[r²SCAN] Sc4Ru2PtIn (R-3m): reflectance at a wavelength of 450 nm = 40 %, reflectance at a wavelength of 550 nm = 43 %, reflectance at a wavelength of 633 nm = 45 %, reflectance at a wavelength of 650 nm = 47 %
[r²SCAN] NiIrSn2 (P-3m1): width of the hyperbolic region = 0.00 eV, absorptive part ε2 of the interband dielectric function averaged from 800 to 2500 nm = 19
[r²SCAN with HSE06 band edges] monoclinic Bi₂Te₂O₅(TeO₃)₂ (P2₁/c, monoclinic), F_{O}, 4e (0.06, 0.65, 0.34), under optimal growth conditions for forming this defect: formation energy for EF in the middle of the band gap = 0.21 eV
[HSE] cubic SrZnYTaO₆ (F4̄3m, cubic): calculated lowest direct band-gap energy E_dir = 4.644 eV, orientationally averaged effective hole mass (harmonic average) = 0.675 m_e